Formula; Symmetry; Theory; Result
Fe2HfSe4; P-1; r²SCAN+rVV10; "unit-cell volume (Z = 14) 2254 Å³; volume per atom 23.00 Å³"
monoclinic Ba4Y2ScInSe10; No. 8; PBEsol; "volume of the unit cell 1025 Å³; number of formula units Z 2; volume per atom 28.46 Å³"
A7 Sb; -; rSCAN; unit cell volume (hexagonal axes, 6 atoms) 190.6 Å³
CoAlSi; P21/m; r2SCAN; "unit-cell volume 80.34 Å³; number of atoms in the cell 6"
B2 BeNi; -; AM05; conventional cell volume (2 atoms) 17.25 Å³
cubic K; No. 229; PET-OMAD-S (machine-learned potential); "unit-cell volume 141.2 Å³; number of atoms in the cell 2; volume per atom 70.58 Å³"
orthorhombic aluminum rhodium selenide (Al2RhSe5); No. 31; r²SCAN+rVV10; unit cell volume (32 atoms) 725.4 Å³
La4Se3SAt4; Cm; PET-MAD-S 1.6+D3(BJ) (machine-learned potential); "unit-cell volume 911.7 Å³; number of formula units Z 2; volume per atom 37.99 Å³"
Al5GaN6; P31m; WC; "cell volume V (12 atoms) 128.6 Å³; volume per atom 10.72 Å³"
rhombohedral cadmium mercury zinc sulfide (CdHg3ZnS5); No. 160; HSE06; "conventional cell volume (hexagonal axes, 30 atoms) 739.1 Å³; volume per atom 24.64 Å³"
monoclinic lanthanum tin germanide (La4SnGe); No. 11; r2SCAN; "conventional cell volume 380.3 Å³; number of atoms in the cell 12; volume per atom 31.69 Å³"
VBrF; C2/m; r²SCAN+U+rVV10; "cell volume 232.6 Å³; number of atoms in the cell 12"
cubic intermetallic Hf4ReCu3; No. 229; PBE; "unit cell volume (16 atoms) 275.4 Å³; volume per atom 17.21 Å³"
Cr6ZnGeC2; P4/mmm; PBEsol; cell volume V (10 atoms) 110.6 Å³
CaAu2GaGe; P4/nmm; r²SCAN+SOC; "volume of the unit cell 201.2 Å³; number of atoms in the cell 10"
monoclinic Ba8Pd4Te3S; No. 12; HSE06; "volume of the conventional unit cell 1236 Å³; number of formula units Z 2"
tetragonal K3CmF8; No. 139; r2SCAN; "volume of the conventional unit cell 407.0 Å³; number of atoms in the cell 24; volume per atom 16.96 Å³"
B2 LaIn; -; r2SCAN; "unit cell volume (Z = 1) 61.94 Å³; volume per atom 30.97 Å³"
Zr2SnC MAX phase; -; r²SCAN+rVV10; "unit cell volume 143.4 Å³; number of formula units Z 2; volume per atom 17.93 Å³"
orthorhombic intermetallic NiCu3; No. 47; r²SCAN+rVV10; "unit cell volume 43.98 Å³; number of formula units Z 1; volume per atom 10.99 Å³"
monoclinic zirconium titanium molybdenum carbide (Zr2Ti2MoC4); No. 8; PET-MAD-S 1.6 (machine-learned potential); "unit cell volume (18 atoms) 223.7 Å³; volume per atom 12.43 Å³"
orthorhombic potassium sodium nickel oxide (KNaNi2O4); No. 25; r²SCAN+U; "volume of the unit cell 104.9 Å³; number of formula units Z 1"
trigonal MgSiNSb; No. 156; revPBE; "conventional cell volume 83.52 Å³; number of atoms in the cell 4; volume per atom 20.88 Å³"
cubic intermetallic NaSn3; No. 221; PET-MAD-S 1.6 (machine-learned potential); cell volume (Z = 1) 104.3 Å³
hexagonal hafnium lead boride (Hf4PbB7); No. 187; r2SCAN; "cell volume V 286.6 Å³; number of atoms in the cell 24"
SrAsH; R3m; r2SCAN; "unit cell volume (hexagonal axes) 201.3 Å³; number of formula units Z 3"
monoclinic intermetallic Zr6Au2Cu; No. 12; PBE; cell volume (18 atoms) 374.2 Å³
hexagonal intermetallic ZrNiZnAl; No. 187; PBEsol; "volume of the conventional unit cell (Z = 2) 121.4 Å³; volume per atom 15.18 Å³"
LaLuO3; P3m1; PBEsol; "unit cell volume 70.51 Å³; number of formula units Z 1"
monoclinic thulium uranium oxide (Tm3U2O10); No. 12; r²SCAN+U; "cell volume V 364.8 Å³; number of atoms in the cell 30"
cubic copper iron titanium oxide (CuFe3Ti4O12); No. 204; r²SCAN+U; "unit cell volume 412.4 Å³; number of formula units Z 2"
monoclinic ZrTeSe4; No. 12; r²SCAN+D3(BJ); conventional cell volume (Z = 2) 321.6 Å³